First-principles data

DFT (r2SCAN) predicts that RaPuF6 (R-3m) has an ab-plane hole mass of 42 m_e and a hole effective mass along c of 39 m_e.

r2SCAN+U gives Li4MgNi3O8 (P2/c) a mh at 8° to the (001) plane normal of 0.74 m_e, a hole mass 8° off the a-axis of 2.3 m_e and a b-axis hole effective mass of 2.6 m_e.

r2SCAN+U+rVV10 predicts that Cs2RbTiBr6 (Pmmn) has a mh* along a of 4.3 m_e, a b-axis hole effective mass of 5.2 m_e and a hole effective mass along c of 17 m_e.

r2SCAN+U predicts that Fr2Cu3NiF10 (P-1) has a hole mass 14° off the a-axis of 4.6 m_e and an effective mass of holes at 10° to the b-axis of 22 m_e.

r2SCAN+rVV10 gives Al2RhBr8 (C2/m) a hole mass along an axis tilted 18° from [10−1] of 49 m_e.

r2SCAN+rVV10 predicts that Pr2GeBr2 (P-3m1) has an ab-plane hole mass of 0.85 m_e and a hole effective mass along c of 12 m_e.

DFT (r2SCAN) predicts that Cs3Sn2(SO4)2Cl3 (C2/m) has a b-axis hole effective mass of 0.42 m_e and a hole effective mass along c of 6.0 m_e.

DFT (r2SCAN) gives BaSr2SnO5 (Immm) a b-axis hole effective mass of 0.79 m_e, a hole effective mass along c of 8.9 m_e and a mh* along a of 14 m_e.